{"compound": "CaPdZnSn2", "space_group": "I-4m2", "method": "r2SCAN", "Zn quadrupolar coupling constant C_Q (absolute value) [MHz]": 2.19, "highest NQR transition frequency for Zn [MHz]": 0.657, "principal component of the electric field gradient at the tin site [×10²¹ V/m²]": 6.87, "asymmetry parameter of the electric field gradient at Sn": 0.06}